Compound & Space group & Method & Result \\
\hline
ZnCu2Cd3O6 & C2 & HSE06 & unit cell volume 395.5 Å³; number of atoms in the cell 24 \\
Al2ZrSi & I4/mmm & PBEsol & cell volume V 131.7 Å³; number of formula units Z 2 \\
AlPd8 & I4/mmm & PBEsol & unit-cell volume 258.8 Å³; number of formula units Z 2 \\
Zr4WC4 & I4/m & HSE12s & unit-cell volume 242.4 Å³; number of atoms in the cell 18; volume per atom 13.46 Å³ \\
Ti2NbHfO8 & Pmmm & PBEsol & unit cell volume (12 atoms) 134.3 Å³; volume per atom 11.19 Å³ \\
Pt2LuSi2 & I4/mmm & r²SCAN & volume of the conventional unit cell 167.2 Å³; number of formula units Z 2 \\
Janus SnSSe & - & optB88-vdW & conventional cell volume 76.48 Å³; number of atoms in the cell 3 \\
BiIn2Al2As2Sb & Pmm2 & PBE & unit cell volume (Z = 1) 243.0 Å³ \\
B5N2As3 & Imm2 & GFN1-xTB (tight binding) & conventional cell volume 200.8 Å³; number of formula units Z 2 \\
Al3InN3As & P3m1 & PBEsol & conventional cell volume (Z = 1) 113.8 Å³ \\
Bi2SnGaAl & P4/nmm & AM05 & cell volume (Z = 2) 260.3 Å³; volume per atom 26.03 Å³ \\
CdTiO3 & R3c & r²SCAN & unit cell volume (hexagonal axes) 339.0 Å³; number of atoms in the cell 30; volume per atom 11.30 Å³ \\
Al3GaInB3N8 & Pm & PET-OMAD-S (machine-learned potential) & cell volume V (16 atoms) 147.9 Å³ \\
WB2 & Cmmm & HSE06 & unit-cell volume (Z = 2) 52.06 Å³ \\
Au2PtK4 & I-42d & r²SCAN & unit cell volume (28 atoms) 918.1 Å³ \\
SmK3As2S8 & C2/c & PBE+D3 & conventional cell volume 1500 Å³; number of atoms in the cell 56 \\
ZrCuO3 & P21/c & r²SCAN & volume of the unit cell 898.4 Å³; number of formula units Z 16; volume per atom 11.23 Å³ \\
LuLiSe2 & P3m1 & r²SCAN & unit cell volume (Z = 1) 96.72 Å³ \\
TiFe2AlO6 & P4/mmm & r²SCAN & volume of the conventional unit cell 101.9 Å³; number of formula units Z 1 \\
Cu2HgPbS2Te2 & Fmm2 & PBEsol & unit cell volume 826.0 Å³; number of atoms in the cell 32; volume per atom 25.81 Å³ \\
Ag2TaNbO6 & P21212 & r²SCAN & cell volume V 486.4 Å³; number of formula units Z 4 \\
WTi2P2 & P4/mbm & PBEsol & conventional cell volume 137.6 Å³; number of atoms in the cell 10 \\
Pt2Rh5 & R-3m & r²SCAN & unit cell volume (hexagonal axes) 298.0 Å³; number of formula units Z 3; volume per atom 14.19 Å³ \\
MgCa4Li5SiPN8 & Pm & PBE0 & unit cell volume 224.0 Å³; number of formula units Z 1; volume per atom 11.20 Å³ \\
thortveitite (Sc2Si2O7) & - & r²SCAN & conventional cell volume (Z = 2) 254.5 Å³ \\
SrFI & P63/mmc & SevenNet-l3i5 (machine-learned potential) & cell volume 164.2 Å³; number of formula units Z 2 \\
InGa2N3 & Immm & SevenNet-0+D3(BJ) (machine-learned potential) & unit cell volume (Z = 2) 129.5 Å³ \\
W4Nb4AuBi9O36 & Pm & r²SCAN & conventional cell volume 736.0 Å³; number of formula units Z 1 \\
NaMn6O12P & I41/acd & r2SCAN+U & conventional cell volume (Z = 8) 1680 Å³ \\
Ti2CaSrO6 & Pmc21 & r2SCAN+rVV10 & conventional cell volume (20 atoms) 230.0 Å³ \\
PbSbO2I & I4mm & SevenNet-0 (machine-learned potential) & cell volume 220.2 Å³; number of formula units Z 2; volume per atom 22.02 Å³ \\
Mo5MgSe8 & F-43m & PBEsol & cell volume V 1183 Å³; number of formula units Z 4 \\